DFT results

trigonal Ca₄Bi₂O₉ (P3̄c1) was studied in DFT-r2SCAN, where its energy separation to the next conduction band at the CBM equals 0.62 eV, its minimum energy spacing between the highest and second-highest valence bands near the band edge equals 0.00 eV, its hole effective mass in the lightest direction equals 2.63 m_0, its hole effective mass in the heaviest direction equals 5.11 m_0, its absolute VBM offset between spin channels equals 0.00 eV and its energy separation between the highest and second-highest valence bands at the VBM k-point equals 0.11 eV.